First-principles data

- tetragonal BaPb3ZnF10 (I4mm, #107): r2SCAN unit cell volume 470.1 Å³, number of atoms in the cell 30
- monoclinic MnC2H3PO6·2H2O (P21/c, #14): r2SCAN+U+rVV10 conventional cell volume (76 atoms) 658.2 Å³
- tetragonal AuCu3 (I4/mmm, #139): PET-OMat-S (machine-learned potential) unit cell volume 107.2 Å³, number of atoms in the cell 8
- tetragonal Ba2Ag3In4Ge (P-4m2, #115): r2SCAN unit-cell volume 268.1 Å³, number of atoms in the cell 10
- orthorhombic HoCr6Ge6 (Amm2, #38): r2SCAN conventional cell volume (Z = 2) 408.2 Å³
- tetragonal Mo4N3 (I4/mmm, #139): GAM volume of the conventional unit cell 154.8 Å³, number of formula units Z 2
- tetragonal Y2SeO6 (I-42m, #121): revTPSS unit cell volume (Z = 2) 245.5 Å³
- hexagonal LiMn8N12 (P-6m2, #187): r2SCAN volume of the unit cell 246.5 Å³, number of formula units Z 1